Formula	Space group	Theory	net magnetization [μB/atom]	experimental value
TaMoCo4Al2	P4/mmm	LDA (VWN)	0.46	-
Mg2 O4 Si1	R-3	DFT (r2SCAN)	0.00	-
LaCuAl6	P4/mmm	DFT (r2SCAN)	0.00	-
Co3 Rh2 Se8	C2/m	DFT (r2SCAN)	0.00	-
La6Fe13Sn	I4/mcm	DFT (r2SCAN)	0.00	-
Fe2 O7 P2	P-1	r2SCAN+U	0.00	-
Sr3Cr2MoO9	P-3m1	r2SCAN+U	0.00	-
Co3 Gd1	R-3m	DFT (r2SCAN)	0.79	saturation moment per atom 0.55 μB
Br7 Cs1 Mo2	I4$_{1}$/amd	r2SCAN+U+rVV10	0.00	-
Cu4 Mn1 Se2 Te2	C2	DFT (r2SCAN)	0.38	-
Ag1 Ga1 Mg1 Te3	Cm	r2SCAN+rVV10	0.00	-
MAX-phase Zr$_{2}$InN	-	DFT (r2SCAN)	0.00	-